Compound, Space group, Case, Theory, Remark, Result
BaCl2·H2O, Pnma, "K on Ba's site, in the growth that favours it most", r2SCAN with HSE06 band edges, further charges may be stable, defect formation energy at mid-gap -0.37 eV
NaNpCl4, Imma, -, r2SCAN+rVV10, -, absolute local spin moment on Np including SOC 3.53 Bohr magnetons